First-principles data

| Crystal | Symmetry | System | Functional | Result |
|---|---|---|---|---|
| γ′-Ni₃Al | - | +3.6% equibiaxial strain in (110) | LDA | lowest optical phonon at the zone centre (negative if imaginary) 188.8 cm⁻¹ |
| LuMnOTe₂ | No. 12 | - | PET-OMat-S (machine-learned potential) | lowest optical phonon at the zone centre (negative if imaginary) 37.13 cm⁻¹ |
| K₂TeCl₄Br₂ | No. 139 | - | GGA-PBEsol | lowest optical phonon at the zone centre (negative if imaginary) -50.35 cm⁻¹; mean electronic relative permittivity 3.727; long-wavelength refractive index (mean over directions) 1.930; birefringence (extraordinary less ordinary index) 0.127 |
| Cs₂BiSbO₄ | No. 5 | - | r²SCAN | lowest optical phonon at the zone centre (negative if imaginary) 45.53 cm⁻¹; mean electronic relative permittivity 3.519; long-wavelength refractive index (mean over directions) 1.876 |
| MgHg₆Se₅Te₂ | No. 160 | - | SevenNet-l3i5 (machine-learned potential) | lowest optical phonon at the zone centre (negative if imaginary) 13.74 cm⁻¹ |
| Mn₂Co₄Al₃In₃ | No. 139 | - | GGA-PBEsol | lowest optical phonon at the zone centre (negative if imaginary) 93.75 cm⁻¹ |
| K3NbS4 | I-43m | on the lattice of Tl3NbS4 | r²SCAN | lowest optical phonon at the zone centre (negative if imaginary) 55.91 cm⁻¹; mean electronic relative permittivity 3.747; long-wavelength refractive index (mean over directions) 1.936; birefringence (extraordinary less ordinary index) 0.000 |
| Ta₂WMoN₄ | No. 25 | - | GGA-PBEsol | lowest optical phonon at the zone centre (negative if imaginary) 75.68 cm⁻¹ |
| Y4SbS3 | Cmmm | - | GGA-PBEsol | lowest optical phonon at the zone centre (negative if imaginary) 86.26 cm⁻¹; electron-phonon coupling constant λ 0.420; electrons' mean free path at 300 K 5.412 nm |
| Hg₄ZnS₅ | No. 119 | under uniaxial strain of +1% in the [100] direction | PET-OMAD-S (machine-learned potential) | lowest optical phonon at the zone centre (negative if imaginary) 15.27 cm⁻¹ |
| Cd₂Mg₂SSe₃ | No. 156 | - | GGA-PBEsol | lowest optical phonon at the zone centre (negative if imaginary) 30.83 cm⁻¹ |
| NbNi6Cd | P4/mmm | - | HSE | lowest optical phonon at the zone centre (negative if imaginary) 110.3 cm⁻¹ |
| Bi3SbSe2Te4 | R3m | - | rVV10 | lowest optical phonon at the zone centre (negative if imaginary) 18.61 cm⁻¹ |
| Ta₂NbSiC₄ | No. 156 | - | GGA-PBEsol | lowest optical phonon at the zone centre (negative if imaginary) 66.54 cm⁻¹ |
| ZnPd2Cu | Fm-3m | -0.8% biaxial strain in the (110) plane | r²SCAN | lowest optical phonon at the zone centre (negative if imaginary) 157.2 cm⁻¹ |
| In₃Ga₂AsSb₄ | No. 160 | - | r²SCAN | lowest optical phonon at the zone centre (negative if imaginary) 28.93 cm⁻¹ |